Computed values

r2SCAN+D3(BJ)-ATM predicts that C substituting for N (site 2 of 3) in alpha-P3N5 (C2/c) (1 in 20) has a net magnetic moment of the simulation cell (spin only) of 1 μB and a largest local spin magnetic moment μ_spin of 0.402 μB.
r²SCAN gives Nd(HF)(BF4)2F (P2_1/m) an ε_∞ of 1.99, an ε_ion of 3.46, a refractive index n of 1.41, an optical anisotropy Δn of 0.008, a sub-bandgap reflectance of 0.029 and an electronic polarisability of 10.0 Å³ per formula unit.